First-principles data

| Crystal | Space group | System | Method | Result |
|---|---|---|---|---|
| TlSrSeI | R3m | - | r²SCAN+rVV10 | Tl-site V_zz -4.15 ×10²¹ V/m²; (V_xx − V_yy)/V_zz at the Tl site 0.00; Sr-site V_zz 0.80 ×10²¹ V/m²; (V_xx − V_yy)/V_zz at the Sr site 0.00; abs(C_Q) for Sr 5.89 MHz; highest zero-field quadrupole resonance frequency of the Sr nuclei 0.981 MHz |
| NbCoAl2 | P4/mmm | - | r²SCAN | unscreened Drude plasma frequency ħω_p 4.31 eV; lowest principal unscreened plasma frequency 2.69 eV; ħω of the lowest plasmon 19.03 eV; solar energy absorption of an opaque layer 43 %; visible transmittance T_vis at a film thickness of 10 nm 25 %; hyperbolic bandwidth 0.00 eV |
| (010) RbHg2InTe4 surface | I222 | 4.4 Å thick | rev-vdW-DF2 | surface ionization potential 5.26 eV |
| KGdTe2 | R-3m | - | r²SCAN+rVV10 | B/G 1.59; P-wave velocity V_P 3.30 km/s; transverse acoustic velocity 1.93 km/s; average acoustic velocity 2.14 km/s; Debye temp. 194 K; theoretical minimum κ_L 0.37 W/(m K) |
| NbPd2 | I4/mmm | - | r²SCAN | unscreened Drude plasma frequency ħω_p 4.32 eV; lowest principal unscreened plasma frequency 4.20 eV; ħω of the lowest plasmon 10.20 eV; solar energy absorption of an opaque layer 48 %; visible transmittance T_vis at a film thickness of 10 nm 19 %; hyperbolic bandwidth 0.00 eV |
| BiIrTe | P2_1/c | - | r²SCAN+rVV10 | 6s orbital population per Bi atom (occupied states) 1.8; centroid of the occupied Bi 6s PDOS (E_F = 0) -11.43 eV; 6p orbital population per Bi atom (occupied states) 3.1; centroid of the occupied Bi 6p PDOS (E_F = 0) -3.55 eV; 5d orbital population per Ir atom (occupied states) 8.1; centroid of the occupied Ir 5d PDOS (E_F = 0) -3.12 eV |
| Pnma Ca2GeO4(010) on I41/amd TiO2(112) | - | - | r²SCAN+rVV10 | W_sep 1.30 J/m2; shortest interatomic distance across the interface 1.87 Å; dipole potential step across the interface -1.75 eV |
| normal spinel magnesium orthotitanate | - | Nb_Ti center | r²SCAN with HSE06 band edges | zero-phonon line (ZPL) for hole capture at q = 0 4.91 eV; lattice reorganization energy λ (h⁺ capture, initial q = 0) 1.22 eV; average phonon energy for hole capture in charge state 0 88 meV; lower bound on the Huang–Rhys factor S for hole capture in charge state 0 13.8; free-to-bound emission peak (radiative hole capture, initial q = 0) 3.68 eV |
| Na2BiIO6 | P2_1/c | - | r²SCAN shifted to the HSE06 gap with spin–orbit coupling | refractive index at 589 nm for light polarized at 16° to a 2.23; n (λ = 589 nm, E at 51° to c) 2.24; index of refraction along b at a wavelength of 589 nm 2.26 |
| Mn2Rh2O7 | Fd-3m | - | r²SCAN+U | real part of the dielectric constant at a wavelength of 633 nm -0.77; absorptive part ε_2 of the complex permittivity for 633 nm light 5.1 |
| BaGa | R-3m | - | r²SCAN+rVV10 | average volume per atom 38.6 Å³ per atom |
| LiAc3Cr2O9 | C2 | - | r²SCAN+U | electron mass parallel to the b-axis 9.2 m0; electron effective mass along the a axis 27 m0 |